| Crystal | Symmetry | Functional | Result |
|---|---|---|---|
| Zr2AuCd | P4mm | r²SCAN | cell volume 82.93 Å³; number of formula units Z 1; volume per atom 20.73 Å³ |
| NiMoP2 | P6_3/mmc, #194 | GGA-PBEsol | cell volume (Z = 2) 104.9 Å³; volume per atom 13.12 Å³ |
| CrB-type YGe | - | HSE06 | cell volume 181.2 Å³; number of atoms in the cell 8 |
| BaVSbO6 | P-31c, #163 | r²SCAN | cell volume 267.3 Å³; number of atoms in the cell 18 |
| HfSi2N4 | Cc, #9 | PET-OMat-S (machine-learned potential) | cell volume (Z = 4) 303.8 Å³ |
| Pb3SnHf2O9 | P4/mmm, #123 | GGA-PBEsol | cell volume (Z = 1) 207.4 Å³; volume per atom 13.82 Å³ |
| AuInPd2 | P4/mmm, #123 | HSE06 | cell volume 67.13 Å³; number of atoms in the cell 4 |
| Ca2OSe | Pmmn, #59 | r²SCAN | cell volume 163.6 Å³; number of atoms in the cell 8 |
| Li6Ac2As3P | Cm, #8 | HSE06 | cell volume 479.1 Å³; number of formula units Z 2 |
| NbO | Pm-3m | r²SCAN | cell volume 75.00 Å³; number of formula units Z 3 |
| Ti3BiTe | P4/nmm, #129 | r²SCAN | cell volume (10 atoms) 232.7 Å³ |
| Ta2NiS5 | Cmcm, #63 | optB88-vdW | cell volume 636.2 Å³; number of formula units Z 4 |
| MnFeCo20Ni2 | Amm2, #38 | MEAM (force field) | cell volume 532.7 Å³; number of formula units Z 2 |
| Ta3WSi2 | C2, #5 | GGA-PBE | cell volume 380.5 Å³; number of formula units Z 4 |
| Au2Al2Bi | I4/mmm | r²SCAN | cell volume 200.8 Å³; number of atoms in the cell 10 |
| BaSr3Cd2Sb4 | Cm, #8 | HSE06 | cell volume 708.1 Å³; number of formula units Z 2; volume per atom 35.40 Å³ |
| Hf2HgN | P63/mmc | PET-OMAD-S (machine-learned potential) | cell volume 129.0 Å³; number of atoms in the cell 8 |
| U2CoC2 | I4/mmm, #139 | HSE06 | cell volume 133.2 Å³; number of atoms in the cell 10; volume per atom 13.32 Å³ |
| TiBr2I | Ama2 | rVV10 | cell volume 488.7 Å³; number of atoms in the cell 16 |
| BS | C2/m, #12 | rev-vdW-DF2 | cell volume (24 atoms) 337.4 Å³ |
| MgHgZnSSe2 | Cc, #9 | HSE06 | cell volume 598.6 Å³; number of atoms in the cell 24 |
| Na6PBi | P-6m2 | SevenNet-0 (machine-learned potential) | cell volume 222.8 Å³; number of formula units Z 1; volume per atom 27.85 Å³ |
| BaSrZr2O6 | P4/mmm, #123 | GGA-PBE | cell volume 148.7 Å³; number of formula units Z 1 |
| In2GaAlO6 | R3, #146 | GGA-PBEsol | cell volume (hexagonal axes, 30 atoms) 319.4 Å³ |